Computed values

triclinic C12H14N4S2 (P-1, #2) by r2SCAN+rVV10 => carbon phonon band centre 826 cm^-1, hydrogen phonon band centre 1672 cm^-1, nitrogen phonon band centre 679 cm^-1, sulfur phonon band centre 309 cm^-1
C40 TaSi2 (P6222) by r2SCAN meta-GGA => tantalum phonon band centre 159 cm^-1, silicon phonon band centre 312 cm^-1
perovskite Mn2FeSbO6 by r2SCAN+U => manganese phonon band centre 181 cm^-1, iron phonon band centre 240 cm^-1, antimony phonon band centre 240 cm^-1, oxygen phonon band centre 425 cm^-1
trigonal In2S (P31m, #157) by r2SCAN+rVV10 => indium phonon band centre 72 cm^-1, sulfur phonon band centre 157 cm^-1
monoclinic TbCl2F (C2/c, #15) by r2SCAN meta-GGA => terbium phonon band centre 123 cm^-1, chlorine phonon band centre 178 cm^-1, fluorine phonon band centre 267 cm^-1
tetragonal In2SnS (I-42d, #122) by r2SCAN+rVV10 => average phonon frequency 137 cm^-1, Debye temperature from the mean phonon frequency 262 K, largest phonon DOS gap 9 cm^-1, vibrational energy at 0 K 25.4 meV per atom, gravimetric heat capacity at constant volume (298 K) 0.250 kJ/(kg K)
Li2Cu2O(SO4)2 (P42) by r2SCAN meta-GGA => lithium phonon band centre 353 cm^-1, copper phonon band centre 205 cm^-1, sulfur phonon band centre 684 cm^-1, oxygen phonon band centre 506 cm^-1
K2AgCaBr5 (Cmc21) by r2SCAN+rVV10 => potassium phonon band centre 104 cm^-1, silver phonon band centre 65 cm^-1, calcium phonon band centre 173 cm^-1, bromine phonon band centre 93 cm^-1
tetragonal La4YN5 (I4, #79) by r2SCAN meta-GGA => lanthanum phonon band centre 125 cm^-1, yttrium phonon band centre 167 cm^-1, nitrogen phonon band centre 316 cm^-1
orthorhombic Ba3SrSi2 (Pmc2_1, #26) by r2SCAN meta-GGA => barium phonon band centre 72 cm^-1, strontium phonon band centre 78 cm^-1, silicon phonon band centre 175 cm^-1
monoclinic BaSrVS4 (P2_1/m, #11) by r2SCAN+rVV10 => average phonon frequency 184 cm^-1, Debye temperature from the mean phonon frequency 354 K, largest phonon DOS gap 74 cm^-1, vibrational energy at 0 K 34.3 meV per atom, gravimetric heat capacity at constant volume (298 K) 0.396 kJ/(kg K)
Cu5O2(PO4)2 (P-1) by r2SCAN meta-GGA => copper phonon band centre 195 cm^-1, phosphorus phonon band centre 625 cm^-1, oxygen phonon band centre 502 cm^-1